Computed values

1. BaPt4In (F-43m), neutral In-on-Pt antisite (InPt), cell size N_atoms = 24: TASK density of states within about 0.4 eV of the Fermi level 0.279 states/eV per atom